Hf2MoSi2 (hafnium molybdenum silicide) (P4/mbm, no. 127) | r²SCAN | density: 10.19 g/cm3 | decomposition energy ΔEd (compound minus competing phases): -25 meV/atom | cohesion energy: 6.35 eV per atom | DOS at the Fermi level: 0.27 per eV per atom
TiP4O12 (C2/c) | HSE | theoretical bandgap: 4.19 eV
Pd7AuGe2 (palladium gold germanide) (I4/mmm, no. 139) | r²SCAN | interband contribution to ε2 at 0.5 eV: 50 | interband contribution to ε2 at 0.75 eV: 47 | interband contribution to ε2 at 1 eV: 36 | interband contribution to ε2 at 1.25 eV: 31 | interband contribution to ε2 at 1.5 eV: 22 | interband contribution to ε2 at 2 eV: 14
Al3GaP4S12Se4 (P1, no. 1), +1% (001) biaxial strain | r²SCAN | average volume per atom: 24.0 Å³/atom
Sc4IrGa12 intermetallic (Im-3m, no. 229) | r²SCAN | spectral position of the reflectivity minimum: 420 nm | reflectivity at the dip wavelength: 49 %
Ga2AlAsSe3 (Cm, no. 8) | r2SCAN+rVV10 and r2SCAN | conduction-band Fröhlich electron–phonon coupling constant: 0.327 | conduction-band polaron binding energy: 9.5 meV | polaron mass for electrons: 0.15 m0 | Fröhlich coupling constant α for holes: 0.874 | hole polaron binding energy: 26 meV | polaron mass for holes: 0.96 m0
CdGa4P4S (R3m, no. 160), CB electrons | HSE06 + spin-orbit coupling | Seebeck coefficient α for a doping density of 1e+18/cm³ at 900 K: -688 μV/K | Seebeck coefficient α for a doping density of 1e+19/cm³ at 900 K: -490 μV/K | Seebeck coefficient α for a doping density of 1e+20/cm³ at 900 K: -294 μV/K | Seebeck coefficient α for a doping density of 1e+21/cm³ at 900 K: -118 μV/K
Ca2Co2Sn2C (C2/m) | r²SCAN | elastic stiffness constant C44: 29.1 GPa | elastic stiffness constant C55: 40.2 GPa | elastic stiffness constant C66: 45.7 GPa | elastic stiffness constant C15: 3.3 GPa | elastic stiffness constant C25: 7.3 GPa | elastic stiffness constant C35: 5.5 GPa
CuPS3 (P42/mnm, no. 136) | r2SCAN + spin-orbit coupling (remark: The undoped crystal's own electrons and holes change the coefficient by 10 μV/K or more up to 10¹⁸ per cm³ at 900 K, and the second set's often at heavier doping and lower temperature too. Those values hang on the gap, and on giving electrons and holes the same relaxation time. r2SCAN usually makes a gap too narrow) | thermopower of the undoped material at 900 K assuming DOS-proportional scattering: 71 μV/K
NbTe3Se8 (C2/m, no. 12) | HSE06+D3(BJ) | theoretical bandgap: 0.00 eV
CuHg2Be2GaTe6 (C2, no. 5) | r2SCAN+rVV10 | total magnetic moment per atom: 0.00 μB/atom
Ba2MgGa2P4 (barium magnesium gallium phosphide) (C2/m, no. 12), Ba-on-Mg antisite (Ba_Mg) | r2SCAN with HSE06 band edges (remark: further charges may be stable) | (2+/0) charge transition level above the VBM: 0.48 eV | (2+/0) charge transition level below the CBM: 0.43 eV
La5Sn3Se (lanthanum tin selenide) (P63/mcm, no. 193) | r²SCAN | plasma energy: 1.23 eV | rms band velocity at the Fermi level: 2.04 ×10⁵ m/s | ρ0λ product: 71.4 ×10⁻¹⁶ Ω m² | plasma frequency along the direction where it is lowest: 1.09 eV | largest principal value of ωp: 1.47 eV | electrical resistivity times electron mean free path (ρ·λ) for transport along the best axis: 51.5 ×10⁻¹⁶ Ω m²
CaRh3SnSi (P-6m2) | r²SCAN | electric field gradient Vzz at Ca: 1.17 ×10²¹ V/m² | asymmetry parameter of the electric field gradient at Ca: 0.00 | Ca quadrupolar coupling constant CQ (absolute value): 1.16 MHz | highest nuclear quadrupole resonance frequency of calcium: 0.248 MHz | electric field gradient Vzz at Rh: 5.50 ×10²¹ V/m² | asymmetry parameter of the electric field gradient at Rh: 0.04
CaCl2-type calcium bromide | SCAN | theoretical minimum vertical gap between the valence and conduction bands: 5.17 eV
Ga2CrTe4 (gallium chromium telluride) (P-3m1, no. 164) | r2SCAN+rVV10 | Poisson's ratio (μ): 0.34 | density: 5.65 g/cm3 | bulk modulus under hydrostatic loading: 31.5 GPa